Simulation summary

Co2LaP2 (P4/nmm, tetragonal) by DFT-r2SCAN -> average volume per atom 15.1 A^3/atom
AsBiCs3K2Rb (P3m1, trigonal) by sX-LDA (remark: doubtful: the gap is so narrow that the bands may be crossed or inverted) -> theoretical bandgap 0.11 eV
Al4LaO12Y3 (R32, rhombohedral) by DFT-r2SCAN -> E_hull 30 meV per atom, E_coh per atom 6.84 eV/atom, density ρ 5.68 g/cm3
Rb2ScSe4U (P2/m, monoclinic) by DFT-HSE06 -> theoretical E_g^dir 0.67 eV
Ag2In2S3Te (C2, monoclinic), absolute temperature 300 K by r2SCAN+rVV10 -> third-order force as a percentage of the second-order force for classical thermal displacements 24, four-phonon share of heat-carrying phonon scattering in per cent 33, percentage contribution of tunneling to thermal conductivity 18
Ti2W3 (R-3m) by EAM (force field) -> average volume per atom 16.7 A^3/atom
VCrMn4Co6B6 (Pmm2) by DFT-r2SCAN -> maximum on-site magnetic moment 2.80 μ_B, magnetisation μ_0M 1.36 T, magnitude of the spin polarisation P at the Fermi energy 53 %, magnetic energy difference ΔE = E_other − E_FM (lowest-energy other order) 85 meV per magnetic atom
MgIrPdGa (F-43m) by DFT-r2SCAN -> real relative permittivity (n² − k²) at 633 nm -6.0, imaginary relative permittivity (2nk) at 633 nm 13
Ga2S6V3 (R32, rhombohedral), double counting: fixed, bands: pbesol, kelvin: 600 by PBEsol+DMFT at 600 K with a fixed double counting, paramagnetic -> energy gap from paramagnetic DMFT 0.0 eV, DMFT mass enhancement 1.33, Sommerfeld parameter γ per f.u. in dynamical mean-field theory (DMFT) 12.7 mJ/(mol K²), largest PM-state long-lived site magnetic moment along one axis calculated with DMFT 0.25 μ_B, maximum instantaneous local moment along a single axis (DMFT) 1.84 μ_B
Mo6Ta5Ti (Immm, orthorhombic) by DFT-r2SCAN -> closest Ta–Mo contact distance 2.76 Å, closest Ti–Mo contact distance 2.78 Å
CuCr2S4 (Fd-3m) by DFT-r2SCAN -> net spin moment 0.73 μB per atom [lab value: saturation moment per atom 0.71 μB (spinel)]
CaIrO3-type magnesium metagermanate, uniaxial strain ∥ [010]: +2.25% by r2SCAN+D3(BJ)-ATM -> strain-induced change in total energy 4.742 meV per atom, uniaxial normal stress (compression negative) 7.471 GPa
Ca3Ga3Ir2 (Pnma, orthorhombic) by DFT-r2SCAN -> second-order elastic constant C44 23.7 GPa, second-order elastic constant C55 27.7 GPa, second-order elastic constant C66 26.0 GPa
FrLi3Po2 (C2/m) by r2SCAN+rVV10 -> E_hull 10 meV per atom, density ρ 5.64 g/cm3, ΔH_f (incl. SOC) -0.944 eV/atom
Ba2Bi2O5 (P2_1/c, monoclinic), electron transport by r2SCAN + spin-orbit coupling -> largest ratio of power factor to scattering time at 300 K 3.3 ×10¹⁰ W/(m K² s), largest ratio of power factor to scattering time at 600 K 8.7 ×10¹⁰ W/(m K² s), largest ratio of power factor to scattering time at 900 K 14 ×10¹⁰ W/(m K² s)
NiPt3Zn4 (I4/mmm) by DFT-r2SCAN -> DOS at E_F 0.23 per eV per atom